Computed values

Calculations on CsAuHg (space group P4/nmm) with r2SCAN yield a density of 8.28 g/cm3 and a cohesive energy per atom of 1.82 eV/atom. With HSE06@PBE, we obtain for GaLaO3 (space group R-3c, no. 167) (lattice fixed to that of LaAlO3) a calculated direct band gap of 6.575 eV. As measured, unstrained GaLaO3 (orthorhombic perovskite, Pnma) has a band gap of 4.4 eV. Calculations on LiCu2TaO4 (space group C2/c) with PBEsol yield a magnetic moment per atom of 0.00 μB/atom. With r2SCAN, we obtain for K3N2O4I (space group Cm, no. 8) a volume per atom of 23.5 A^3/atom. With r2SCAN+D4, we obtain for GeOS (space group Pmc21, no. 26) a density of 3.15 g/cm3 and an energy above the lowest-energy combination of other phases of 73 meV/atom. With PBEsol, we obtain for ZrTaAl2 (space group P4/mmm) a ρλ perpendicular to the c-axis of 10.94 10⁻¹⁶ Ω m², a bulk resistivity × MFP, c direction of 11.59 10⁻¹⁶ Ω m², a Poisson's ratio (Voigt–Reuss–Hill average) of 0.294, a longitudinal wave velocity of the polycrystalline aggregate of 5.358 km/s, a transverse sound velocity vt of the polycrystalline aggregate of 2.893 km/s and a Debye temperature ΘD from the average sound velocity of 370.6 K. Calculations on Lu2Te3 (space group R-3m) with HSE06+D3 yield a magnetic moment per atom of 0.00 μB/atom. With r2SCAN, we obtain for AlOCl (space group Pmmn, no. 59) a density of 2.83 g/cm3, an energy above the lowest-energy combination of other phases of -1 meV/atom and a cohesive energy per atom of 5.21 eV/atom. As measured, it has a density of 2.6 g/cm³ (powder, X-ray density, X-ray diffraction). With r2SCAN+rVV10, we obtain for YAgSe2 (space group P-3m1, no. 164) a magnetic moment per atom of 0.00 μB/atom. Calculations on PbBa2 (space group Pnma, no. 62) with a learned potential, quasi-harmonic to first order, on a structure that the potential relaxed and DFT didn't yield an αL (directional avg., 300 K, ML potential) of 15.1 ×10⁻⁶ K⁻¹, an average Grüneisen parameter at 300 K from a machine-learning potential of 0.96, a (∂P/∂T)_V at 300 K from a machine-learned interatomic potential of 0.91 MPa/K, an a-axis CTE at 300 K (MLIP) of 18.3 ×10⁻⁶ K⁻¹, a linear thermal expansion coefficient along the b axis at 300 K from a machine-learned potential of 11.0 ×10⁻⁶ K⁻¹ and an αc (300 K, MLIP) of 16.0 ×10⁻⁶ K⁻¹. With r2SCAN, we obtain for Ti8Zr (space group P6/mmm, no. 191) a magnetic moment per atom of 0.00 μB/atom. With r2SCAN, we obtain for MoLi2O4 (space group Pc, no. 7) (non-spin-polarized) a density of 3.10 g/cm3 and a cohesive energy per atom of 5.17 eV/atom. Experiment gives MoLi2O4 (R-3) a density of 3.03 g/cm³ (single crystal). Calculations on Al2SrCl8 (space group C2/c, no. 15) with r2SCAN+rVV10 yield a formation energy per atom of -2.16 eV/atom. Calculations on 1T-TiSeS with r2SCAN+rVV10 yield a density of 4.25 g/cm3, an energy above the lowest-energy combination of other phases of -4 meV/atom, a cohesive energy per atom of 4.98 eV/atom and a total density of states (TDOS) at EF of 0.11 per eV per atom. With PBEsol, we obtain for Na5Ir2HF12 (space group C2, no. 5) a volume per atom of 13.4 A^3/atom. With PBEsol, we obtain for TaTiGe2 (space group P4/mmm, no. 123) an elastic stiffness c13 of 42.57 GPa, an elastic stiffness c33 of 351.5 GPa, an elastic stiffness c44 of 22.89 GPa, a Drude plasma energy ħω_p averaged over directions of 4.319 eV, a ħω_p,ab of 4.229 eV and a c-axis unscreened plasma energy of 4.492 eV.